Simulation summary

Task: estimate the r²SCAN+rVV10 result for C7H5FO2 (fluorobenzoic acid) (space group P21/c).
Answer: m* of holes at 2° from the a-axis 1.1 m_e, m_h* (2° from c*) 12 m_e and b-axis hole mass m_h,b 28 m_e